DFT results

r2SCAN predicts that CuSc2Se4 (Fd-3m) has a net moment per formula unit of 0.00 μB. r2SCAN gives Y2Cr2C3 (C2/m) a net moment per formula unit of 0.00 μB. r2SCAN+U+rVV10 gives NaMn2O3(OH) (Cmc21) a net moment per formula unit of 0.00 μB. PBEsol predicts that C15 EuPd2 has a net moment per formula unit of 6.97 μB. r2SCAN+U gives Rb2UI4Cl2 (C2/m) a net moment per formula unit of 2.00 μB. r2SCAN predicts that ZrTi2N (Cmmm) has a net moment per formula unit of 0.00 μB. r2SCAN gives KSrHfTaN4 (P2/m) a net moment per formula unit of 0.00 μB. LDA gives TiNiCo2 (P4/mmm) a net moment per formula unit of 1.59 μB. HSE06 predicts that Ba2(CN2)I2 (C2/m) has a net moment per formula unit of 0.00 μB. r2SCAN+rVV10 gives Re4As6Se3 (R3m) a net moment per formula unit of 0.00 μB. r2SCAN gives FeCoNi2 (P4/mmm) a net moment per formula unit of 6.0 μB. r2SCAN predicts that La2FeAlO6 (C2/m) (remark: another spin order may be lower) has a net moment per formula unit of 5.0 μB. r2SCAN+rVV10 gives NiMoF6 (R-3) a net moment per formula unit of 0.00 μB. r2SCAN gives CuPuF6 (P-1) a net moment per formula unit of 3.00 μB. r2SCAN predicts that Cu3HfO5 (P-1) has a net moment per formula unit of 0.00 μB. r2SCAN+rVV10 predicts that TlSn2SbO8 (Immm) has a net moment per formula unit of 0.00 μB.